{"formula": "hexagonal zirconium vanadium carbide (Zr2VC)", "sg": "P-6m2, No. 187", "xc": "SevenNet-0 (machine-learned potential)", "unit-cell volume [Å³]": 131.9, "number of formula units Z": 2}